Computed values

[r2SCAN+U] Cu₄OF₆ (space group P4₂/nmc, #137): hull distance = 43 meV per atom, volumetric mass density = 5.47 g/cm3